Simulation summary

At the DFT (r2SCAN) level, Au₅SnZn₄ (space group P4/mmm, no. 123) shows a 5d orbital population per Au atom (occupied states) of 9.8, an occupied Au 5d band centre relative to E_F of -5.16 eV, a 3d orbital population per Zn atom (occupied states) of 10, an occupied Zn 3d band centre relative to E_F of -8.02 eV, a 5s orbital population per Sn atom (occupied states) of 1.7 and an occupied Sn 5s band centre relative to E_F of -6.84 eV.
At the DFT (r2SCAN) level, ErMoB4 (space group Pbam) shows a 5d orbital population per Er atom (occupied states) of 2.0, a centre of gravity of the occupied Er 5d states with respect to the top of the valence band of -3.71 eV, a 4d orbital population per Mo atom (occupied states) of 5.0, a centre of gravity of the occupied Mo 4d states with respect to the top of the valence band of -3.12 eV, a 2p orbital population per B atom (occupied states) of 2.5 and a centre of gravity of the occupied B 2p states with respect to the top of the valence band of -4.28 eV.
According to DFT (r2SCAN), Al₄Au₃GeSr₂ (space group P4̄m2, no. 115) has a 5d orbital population per Au atom (occupied states) of 9.6, an occupied Au 5d band centre relative to E_F of -5.41 eV, a 3p orbital population per Al atom (occupied states) of 2.4, an occupied Al 3p band centre relative to E_F of -3.09 eV, a 4s orbital population per Ge atom (occupied states) of 1.4 and an occupied Ge 4s band centre relative to E_F of -8.53 eV.
At the r²SCAN+rVV10 level, AsLiNa₂Se₄ (space group I4̄, no. 82) shows a 4s orbital population per As atom (occupied states) of 1.5, a centre of gravity of the occupied As 4s states with respect to the top of the valence band of -12.29 eV, a 4p orbital population per As atom (occupied states) of 2.9, a 4p orbital population per Se atom (occupied states) of 4.7 and a centre of gravity of the occupied Se 4p states with respect to the top of the valence band of -1.80 eV.
According to DFT (r2SCAN), As₃Sc₈SeTe₄ (space group R3̄m, no. 166) has a 5s orbital population per Te atom (occupied states) of 1.7, an occupied Te 5s band centre relative to E_F of -12.44 eV, a 5p orbital population per Te atom (occupied states) of 4.7, an occupied Te 5p band centre relative to E_F of -4.04 eV, a 4p orbital population per Se atom (occupied states) of 4.7 and an occupied Se 4p band centre relative to E_F of -5.16 eV.
At the r²SCAN+rVV10 level, C₉H₁₁CdClN₆O (space group P1̄, no. 2) shows a 2p orbital population per N atom (occupied states) of 3.3, a centre of gravity of the occupied N 2p states with respect to the top of the valence band of -4.09 eV, a 1s orbital population per H atom (occupied states) of 0.7, a centre of gravity of the occupied H 1s states with respect to the top of the valence band of -5.08 eV, a 3p orbital population per Cl atom (occupied states) of 5.7 and a centre of gravity of the occupied Cl 3p states with respect to the top of the valence band of -0.61 eV.
According to DFT (r2SCAN), Zr2Pd4Au3 (space group C2/m) has a 4d orbital population per Zr atom (occupied states) of 2.9, an occupied Zr 4d band centre relative to E_F of -2.96 eV, a 4d orbital population per Pd atom (occupied states) of 9.3, an occupied Pd 4d band centre relative to E_F of -3.04 eV, a 5d orbital population per Au atom (occupied states) of 9.6 and an occupied Au 5d band centre relative to E_F of -4.95 eV.
At the DFT (r2SCAN) level, Ag₈Cu₂In (space group C2/m, no. 12) shows a 3d orbital population per Cu atom (occupied states) of 9.8, an occupied Cu 3d band centre relative to E_F of -2.42 eV, a 4d orbital population per Ag atom (occupied states) of 9.8, an occupied Ag 4d band centre relative to E_F of -5.00 eV, a 5s orbital population per In atom (occupied states) of 1.4 and an occupied In 5s band centre relative to E_F of -5.93 eV.